When marcasite-type CoSe2 is calculated with r2SCAN, the rms displacement along one axis at 0 K (Co) is 0.040 Å and the rms displacement along one axis at 0 K (Se) is 0.038 Å.